First-principles data

[r2SCAN] Cu4Zn3Al [I4/mmm]: energy above the hull (EAH) = 18 meV/atom, E_coh per atom = 3.10 eV atom⁻¹, total DOS at the Fermi energy = 0.21 per eV per atom, bare Sommerfeld coefficient = 3.92 mJ/(mol K²), theoretical density = 7.90 g/cc
[r2SCAN] Sc4Ti2In3N3 [C2/c]: energy above the hull (EAH) = 22 meV/atom, E_coh per atom = 5.22 eV atom⁻¹, total DOS at the Fermi energy = 0.40 per eV per atom, bare Sommerfeld coefficient = 11.4 mJ/(mol K²), theoretical density = 5.68 g/cc
[r2SCAN+rVV10] Sc2InTe4 [Cmcm]: energy above the hull (EAH) = 85 meV/atom, E_coh per atom = 4.08 eV atom⁻¹, total DOS at the Fermi energy = 0.18 per eV per atom, bare Sommerfeld coefficient = 3.01 mJ/(mol K²), theoretical density = 5.79 g/cc, DFT+SOC formation energy = -1.064 eV atom⁻¹
[r2SCAN] Ir4Zn2GaGe [P4/mmm]: energy above the hull (EAH) = 19 meV/atom, E_coh per atom = 5.10 eV atom⁻¹, total DOS at the Fermi energy = 0.16 per eV per atom, bare Sommerfeld coefficient = 2.96 mJ/(mol K²), theoretical density = 15.85 g/cc, DFT+SOC formation energy = -0.301 eV atom⁻¹
[r2SCAN] BaYB12 [Fm-3m]: energy above the hull (EAH) = 9 meV/atom, E_coh per atom = 6.23 eV atom⁻¹, total DOS at the Fermi energy = 0.07 per eV per atom, bare Sommerfeld coefficient = 2.2 mJ/(mol K²), theoretical density = 4.07 g/cc
[r2SCAN+rVV10] Sr4N2I [R-3m]: energy above the hull (EAH) = 11 meV/atom, E_coh per atom = 3.76 eV atom⁻¹, total DOS at the Fermi energy = 0.13 per eV per atom, bare Sommerfeld coefficient = 2.17 mJ/(mol K²), theoretical density = 4.28 g/cc, DFT+SOC formation energy = -1.067 eV atom⁻¹
[r2SCAN] SrAu3Ge [P4/nmm]: energy above the hull (EAH) = 0.0 meV/atom, E_coh per atom = 3.74 eV atom⁻¹, total DOS at the Fermi energy = 0.43 per eV per atom, bare Sommerfeld coefficient = 5.05 mJ/(mol K²), theoretical density = 11.27 g/cc, DFT+SOC formation energy = -0.558 eV atom⁻¹
[r2SCAN+U] SnV6O12 [R-3]: energy above the hull (EAH) = 61 meV/atom, total DOS at the Fermi energy = 0.25 per eV per atom, bare Sommerfeld coefficient = 11.2 mJ/(mol K²), theoretical density = 5.36 g/cc, DFT+SOC formation energy = -2.370 eV atom⁻¹
[r2SCAN] Ca2RhPtP2 [Pmc21]: energy above the hull (EAH) = 39 meV/atom, E_coh per atom = 4.86 eV atom⁻¹, total DOS at the Fermi energy = 0.67 per eV per atom, bare Sommerfeld coefficient = 9.54 mJ/(mol K²), theoretical density = 6.25 g/cc, DFT+SOC formation energy = -1.180 eV atom⁻¹
[r2SCAN] Hf4CoN2 [Cmcm]: energy above the hull (EAH) = 0.0 meV/atom, E_coh per atom = 6.95 eV atom⁻¹, total DOS at the Fermi energy = 0.37 per eV per atom, bare Sommerfeld coefficient = 6.16 mJ/(mol K²), theoretical density = 13.2 g/cc, DFT+SOC formation energy = -1.271 eV atom⁻¹
[r2SCAN] Mg3In11 [Immm]: energy above the hull (EAH) = 64 meV/atom, E_coh per atom = 2.26 eV atom⁻¹, total DOS at the Fermi energy = 0.39 per eV per atom, bare Sommerfeld coefficient = 13.0 mJ/(mol K²), theoretical density = 6.13 g/cc
[r2SCAN] Fe2PtGa [P4/mmm]: energy above the hull (EAH) = 42 meV/atom, E_coh per atom = 4.78 eV atom⁻¹, total DOS at the Fermi energy = 0.55 per eV per atom, bare Sommerfeld coefficient = 5.16 mJ/(mol K²), theoretical density = 11.65 g/cc, DFT+SOC formation energy = -0.313 eV atom⁻¹
[r2SCAN] YAu2Zn3 [P6/mmm]: energy above the hull (EAH) = 0.0 meV/atom, E_coh per atom = 3.10 eV atom⁻¹, total DOS at the Fermi energy = 0.41 per eV per atom, bare Sommerfeld coefficient = 5.76 mJ/(mol K²), theoretical density = 10.51 g/cc, DFT+SOC formation energy = -0.556 eV atom⁻¹
[r2SCAN] VWIr6 [P-6m2]: energy above the hull (EAH) = 0.0 meV/atom, E_coh per atom = 7.39 eV atom⁻¹, total DOS at the Fermi energy = 0.48 per eV per atom, bare Sommerfeld coefficient = 9.12 mJ/(mol K²), theoretical density = 20.39 g/cc, DFT+SOC formation energy = -0.461 eV atom⁻¹
[r2SCAN] La6FeCoIn2 [I4mm]: energy above the hull (EAH) = 121 meV/atom, E_coh per atom = 4.01 eV atom⁻¹, total DOS at the Fermi energy = 0.96 per eV per atom, bare Sommerfeld coefficient = 22.6 mJ/(mol K²), theoretical density = 6.63 g/cc
[r2SCAN] Cu4Si [Imma]: energy above the hull (EAH) = 88 meV/atom, E_coh per atom = 4.04 eV atom⁻¹, total DOS at the Fermi energy = 0.27 per eV per atom, bare Sommerfeld coefficient = 3.20 mJ/(mol K²), theoretical density = 8.01 g/cc [lab value: Cu4Si (phase not stated): density = 7.53 g/cm³]